DFT results

Formula; Space group; Method; Result
Li₂Bi(CO₃)(PO₄); P2₁; r²SCAN shifted to the HSE06 gap+SOC; "refractive index extrapolated to infinite wavelength 1.80; optical permittivity ε_opt 3.24; index of refraction at 589 nm 1.84; double refraction at long wavelengths 0.114; double refraction for 589 nm light 0.128; Abbe value 24"
KSn; I4₁/acd; r²SCAN shifted to the HSE06 gap; "refractive index extrapolated to infinite wavelength 3.26; optical permittivity ε_opt 10.7; index of refraction at 589 nm 4.77; double refraction at long wavelengths 0.033; double refraction for 589 nm light 0.113; threshold energy for direct absorption of 1 per micrometer 1.49 eV"
Cs3Rb4AgF8; C2/m; r²SCAN shifted to the HSE06 gap; "refractive index extrapolated to infinite wavelength 1.50; optical permittivity ε_opt 2.25; index of refraction at 589 nm 1.51; double refraction at long wavelengths 0.002; double refraction for 589 nm light 0.002; Abbe value 73"
SrCdP4O12; P21/c; r²SCAN shifted to the HSE06 gap; "refractive index extrapolated to infinite wavelength 1.61; optical permittivity ε_opt 2.59; index of refraction at 589 nm 1.62; double refraction at long wavelengths 0.005; double refraction for 589 nm light 0.005; Abbe value 77"
WMo₃Te₄Se₄; P3m1; r²SCAN shifted to the HSE06 gap+SOC; "refractive index extrapolated to infinite wavelength 3.83; optical permittivity ε_opt 14.7; index of refraction at 589 nm 4.47; double refraction at long wavelengths 0.816; double refraction for 589 nm light 1.087; threshold energy for direct absorption of 1 per micrometer 1.30 eV"
Sr4CrRuO8; Cmmm; r²SCAN+U shifted to the HSE06 gap; "refractive index extrapolated to infinite wavelength 2.33; optical permittivity ε_opt 5.44; index of refraction at 589 nm 3.14; double refraction at long wavelengths 0.255; double refraction for 589 nm light 1.193; threshold energy for direct absorption of 1 per micrometer 2.10 eV"
BaLaCuS₃; Pnma; r²SCAN shifted to the HSE06 gap; "refractive index extrapolated to infinite wavelength 2.48; optical permittivity ε_opt 6.13; index of refraction at 589 nm 2.67; double refraction at long wavelengths 0.106; double refraction for 589 nm light 0.129; threshold energy for direct absorption of 1 per micrometer 2.57 eV"
K2CaCoF6; P2/m; r²SCAN+U shifted to the HSE06 gap; "refractive index extrapolated to infinite wavelength 1.45; optical permittivity ε_opt 2.09; index of refraction at 589 nm 1.45; double refraction at long wavelengths 0.006; double refraction for 589 nm light 0.007; Abbe value 88"